{"compound": "PdAs2", "space_group": "C2/c", "method": "DFT (r2SCAN)", "square root of the per-axis mean-square displacement (MSD) of Pd at 298 K [angstrom]": 0.082, "square root of the per-axis mean-square displacement (MSD) of As at 298 K [angstrom]": 0.079}
{"compound": "AgCu2PSe4", "space_group": "I-42m", "method": "DFT (r2SCAN)", "square root of the per-axis mean-square displacement (MSD) of Ag at 298 K [angstrom]": 0.179, "square root of the per-axis mean-square displacement (MSD) of Cu at 298 K [angstrom]": 0.149, "square root of the per-axis mean-square displacement (MSD) of P at 298 K [angstrom]": 0.095, "square root of the per-axis mean-square displacement (MSD) of Se at 298 K [angstrom]": 0.117}
{"compound": "beta-BiKP2Se6", "method": "r2SCAN+rVV10", "square root of the per-axis mean-square displacement (MSD) of K at 298 K [angstrom]": 0.173, "square root of the per-axis mean-square displacement (MSD) of Bi at 298 K [angstrom]": 0.155, "square root of the per-axis mean-square displacement (MSD) of P at 298 K [angstrom]": 0.118, "square root of the per-axis mean-square displacement (MSD) of Se at 298 K [angstrom]": 0.137}
{"compound": "IrMgF6", "space_group": "R-3", "method": "DFT (r2SCAN)", "square root of the per-axis mean-square displacement (MSD) of Mg at 298 K [angstrom]": 0.092, "square root of the per-axis mean-square displacement (MSD) of Ir at 298 K [angstrom]": 0.077, "square root of the per-axis mean-square displacement (MSD) of F at 298 K [angstrom]": 0.113}